Calculated properties

* Sr3BiO5 (P1): r2SCAN cell volume V 308.9 Å³, number of atoms in the cell 18
* MgFeCl5 (C2/c): r²SCAN+U+rVV10 cell volume V (28 atoms) 721.3 Å³
* SiO2 (R-3): r2SCAN cell volume V (hexagonal axes) 964.4 Å³, number of atoms in the cell 54
* vacancy-ordered double perovskite (NH4)2TeBr6: HSE06+D3 cell volume V (Z = 4) 1183 Å³
* YSb2 (P4/nmm): r2SCAN cell volume V (6 atoms) 166.4 Å³
* TaNbMo2C3 (R3m): r²SCAN+SOC cell volume V (hexagonal axes) 248.5 Å³, number of atoms in the cell 21
* Sr14Sn3As12 (R3): r²SCAN+rVV10 cell volume V (hexagonal axes, Z = 3) 2550 Å³, volume per atom 29.31 Å³
* SnTaS2 (P6_3/mmc): PBEsol cell volume V (Z = 2) 163.3 Å³
* ScRu2CP (Cmcm): PBEsol cell volume V 270.9 Å³, number of formula units Z 4
* BaMn2Ru4O11 (Cc): r²SCAN+U cell volume V (72 atoms) 838.8 Å³
* Ba3In2O4S2 (I4/mmm): HSE06 cell volume V (22 atoms) 440.8 Å³
* BiSbOS2 (P4/nmm): r²SCAN+D4 cell volume V 208.3 Å³, number of formula units Z 2
* V2Ti2CN3 (Pmm2): PET-MAD-S 1.6 (machine-learned potential) cell volume V (8 atoms) 73.72 Å³
* PbGe5 (C2/m): PET-OMat-S (machine-learned potential) cell volume V (Z = 4) 643.4 Å³
* Li3SbO3 (I-43m): r2SCAN cell volume V 630.6 Å³, number of formula units Z 8, volume per atom 11.26 Å³
* CdSnSbBi (Pmm2): LDA (remark: doubtful: it relaxed to a cell whose proportions differ from the given one's by over 8%) cell volume V (4 atoms) 109.0 Å³
* Ca2LaIr (Pnma): SevenNet-0 (machine-learned potential) cell volume V (Z = 4) 498.2 Å³
* orthorhombic DyMnO3: r²SCAN+U cell volume V (Z = 4) 226.4 Å³
* Tl3SnS4 (I-43m): r2SCAN cell volume V 424.5 Å³, number of atoms in the cell 16, volume per atom 26.53 Å³
* FeCoSi4 (R-3m): MACE-MPA-0 (machine-learned potential) cell volume V (hexagonal axes) 233.9 Å³, number of atoms in the cell 18
* NaPb7S8 (Fm-3m): PBEsol cell volume V (Z = 4) 1591 Å³, volume per atom 24.86 Å³
* c-BN: LDA cell volume V (8 atoms) 45.92 Å³, volume per atom 5.740 Å³
* CaFe2O4-type LiMn2O4: r²SCAN+U cell volume V 267.7 Å³, number of formula units Z 4, volume per atom 9.560 Å³
* Mg3Cd2ZnSe6 (P-4m2): PET-MAD-S 1.6 (machine-learned potential) cell volume V (12 atoms) 317.5 Å³, volume per atom 26.46 Å³
* HgCoV3O10 (C2/m): PBE+U cell volume V 957.6 Å³, number of formula units Z 4
* Pd6Si2Ge (P-6): MACE-MPA-0 (machine-learned potential) cell volume V 133.1 Å³, number of formula units Z 1
* SnGe2S6 (C2/c): r²SCAN+rVV10 cell volume V (Z = 4) 876.6 Å³
* Sc4Sb3AsSe8Te4 (R3m): LDA cell volume V (hexagonal axes, 60 atoms) 1512 Å³, volume per atom 25.20 Å³
* Ni3Li (Pmm2): LDA cell volume V (Z = 1) 40.02 Å³
* Cu2Pt (R32): PBEsol cell volume V (hexagonal axes, Z = 6) 232.5 Å³, volume per atom 12.92 Å³
* Ba3Hf2PbO9 (P-3m1): r2SCAN cell volume V 223.9 Å³, number of formula units Z 1, volume per atom 14.93 Å³
* SrPd3Be2 (P6/mmm): PBEsol cell volume V 91.80 Å³, number of formula units Z 1